Calculations on orthorhombic Mg2MnCu3Bi3 (#44) (double counting: fixed, bands: r2scan, kelvin: 600) with r2SCAN+DMFT at 600 K with a fixed double counting, paramagnetic, with an assumed rate for phonons yield a resistivity at 600 K by DMFT of 225 μΩ cm and a Seebeck coefficient at 600 K by DMFT of 45 μV/K.